We ran HSE06 on FrY2F7 (Cmmm) and found that its calculated minimum direct energy gap is 8.70 eV, its calculated band gap in the presence of spin-orbit coupling is 8.12 eV and its calculated lowest direct bandgap including spin-orbit interaction is 8.36 eV.
We ran r²SCAN+U+rVV10 on C2H7K2NO13V2 (P-1) and found that its minimum potassium–oxygen bond distance d_min is 2.65 Å.
We ran MACE-MPA-0+D3(BJ) (machine-learned potential) on AlGa2In2P4Sb (Pm) and found that its formation energy is -0.25 eV atom⁻¹.
We ran r2SCAN on EuLiB3S6 (Cc) and found that its spontaneous magnetization is 0.36 T.
We ran r²SCAN+U on CsEuMnO3 (Cmcm) and found that its EFG Vzz (Cs) is 9.29 ×10²¹ V/m², its electric field gradient asymmetry η at the cesium nucleus is 0.03, its size of the Cs NMR quadrupolar coupling CQ is 0.770 MHz, its Cs NQR frequency ν_NQR (highest line) is 0.165 MHz, its EFG Vzz (Mn) is -8.81 ×10²¹ V/m² and its electric field gradient asymmetry η at the manganese nucleus is 0.69.
We ran r2SCAN on CaZrPt2 (P4/mmm) and found that its hyperbolic bandwidth is 0.00 eV and its average imaginary part of the interband relative permittivity (800–2500 nm) is 30.
We ran r2SCAN on WC-type TaAs and found that its density of states at the Fermi energy including spin-orbit interaction is 0.12 per eV per atom.
We ran r²SCAN+U on VSrCsF6 (Imma) and found that its hull distance is 18 meV atom⁻¹ and its density is 4.03 g cm⁻³.
We ran r²SCAN+rVV10 with HSE06 band edges on P4/nmm BiOCl(001) on P21/m Bi2In4S9(001), fit 2 and found that its VBO (BiOCl relative to Bi2In4S9) is -2.06 eV and its CBO (BiOCl relative to Bi2In4S9) is -1.01 eV.
When TiS (P-6m2) (600 K) is calculated with r2SCAN (remark: metallic, and in good metals electrons carry most of the heat; the lattice part leaves out scattering by electrons, so may be too high), the a-axis lattice thermal conductivity is 25 W/mK, the lattice thermal conductivity κl in the b direction is 25 W/mK and the phonon thermal conductivity parallel to c is 42 W/mK.
When Pu2CeLi3Se6 (C2/m) is calculated with r2SCAN, the net magnetization is 0.00 Bohr magnetons per atom.
We ran HSE06 on Sn4AgAuNiCo (Cm) and found that its calculated E_gap is 0.00 eV.
We ran r²SCAN+rVV10 on ErNaCl4 (P2/c) and found that its √⟨u_a²⟩ of Na at 298 K is 0.172 Å, its square root of the b-axis mean-square displacement of Na at 298 K is 0.166 Å, its rms vibrational amplitude of sodium in the c direction at 298 K is 0.161 Å, its √⟨u_a²⟩ of Er at 298 K is 0.137 Å, its square root of the b-axis mean-square displacement of Er at 298 K is 0.131 Å and its rms vibrational amplitude of erbium in the c direction at 298 K is 0.122 Å.
We ran r2SCAN on TaAlSrO5 (C2/c) and found that its splitting of the top two valence bands is 0.09 eV.
When Ag8OF6 (R-3) is calculated with r2SCAN, the N_4d(EF) of Ag in states/(eV·Ag atom) is 0.078, the N_2p(EF) of O in states/(eV·O atom) is 0.26 and the N_2p(EF) of F in states/(eV·F atom) is 0.024.
We ran r²SCAN+rVV10 on a C24H24Cl6Cu2N4O8(01-1) slab (P-1) (outermost layer Cl, subsurface HCl, Cl, a half-occupied layer of C2H2, CH2 and H) and found that its local magnetic moment of the topmost Cu atoms is 0.67 Bohr magnetons.
We ran optB88-vdW on Hf4CN3 (Pmmm) and found that its calculated E_gap is 0.00 eV.
When MnAmSbO6 (P-31c) is calculated with r²SCAN+U, the EFG Vzz (Mn) is 0.39 ×10²¹ V/m², the electric field gradient asymmetry η at the manganese nucleus is 0.46, the size of the Mn NMR quadrupolar coupling CQ is 3.15 MHz, the Mn NQR frequency ν_NQR (highest line) is 0.909 MHz, the EFG Vzz (Sb) is 4.18 ×10²¹ V/m² and the electric field gradient asymmetry η at the antimony nucleus is 0.22.
When Al4InN2P3 (R3m) (under biaxial strain of +1% in the (10-10) plane) is calculated with HSE06, the average volume per atom is 17.4 Å³/atom.
We ran r2SCAN on La3Te2O (C2/m) and found that its lattice parameter a is 7.134 Å, its b is 4.121 Å, its c-axis lattice parameter is 11.28 Å, its density is 6.891 g cm⁻³, its ⟨dNN⟩ is 2.962 Å and its avg. distance from O to its 6 NNs is 2.709 Å.
When AlZn2Au2 (Pmmn) is calculated with r2SCAN, the electron occupation of the 5d subshell per gold atom is 9.7, the occupied Au 5d band center relative to the Fermi level is -5.48 eV, the electron occupation of the 3d subshell per zinc atom is 10, the occupied Zn 3d band center relative to the Fermi level is -7.55 eV, the electron occupation of the 3p subshell per aluminum atom is 2.8 and the occupied Al 3p band center relative to the Fermi level is -3.96 eV.
When Ca2Pd3Au (R-3m) is calculated with r2SCAN, the single-crystal elastic constant C11 is 160 GPa, the single-crystal elastic constant C12 is 71.2 GPa, the single-crystal elastic constant C13 is 71.5 GPa, the single-crystal elastic constant C33 is 180 GPa, the single-crystal elastic constant C44 is 37.0 GPa and the single-crystal elastic constant C14 is 11.3 GPa.
When Sn2InSc2 (P4/mbm) is calculated with r2SCAN, the worst-axis ρ0λ is 23.4 ×10⁻¹⁶ Ω m².
When Mg4K2Cs2Sb3As (I4mm) is calculated with HSE06, the calculated E_gap is 1.59 eV.